{"compound": "rhombohedral NdSc₇Hf₈N₁₆", "space_group": "R-3m, #166", "system": "compare: mixture", "method": "RPBE against the same mixture relaxed again", "ΔE_RPBE vs. competing-phase mixture [meV/atom]": 27}